DFT results

Compound  Space group  Theory  Result
Ba2Pd3Ag  No. 194  DFT-r2SCAN  conventional cell volume 270.8 Å³; number of atoms in the cell 12
Sr3MnAlO6  No. 15  PBE+U  conventional cell volume (Z = 4) 613.8 Å³
Zr3VIn2C2  No. 156  DFT-PBEsol  cell volume (Z = 1) 133.5 Å³
NbMn3Pd12  P4/mmm  SevenNet-0 (machine-learned potential)  volume of the conventional unit cell (Z = 1) 247.1 Å³; volume per atom 15.45 Å³